Computed values

Fm-3m NaBr(110) on I-42d ZnSnAs2(110), fit 2 was studied in r2SCAN+rVV10 with HSE06 band edges, where its VBO (NaBr relative to ZnSnAs2) equals -2.76 eV and its CBO (NaBr relative to ZnSnAs2) equals 1.93 eV.
Within r2SCAN+rVV10 with HSE06 band edges, P4mm PbTiO3(100) on C2/m AlNbO4(001) is found to have a VBO (PbTiO3 relative to AlNbO4) of 1.40 eV and a CBO (PbTiO3 relative to AlNbO4) of -0.862 eV.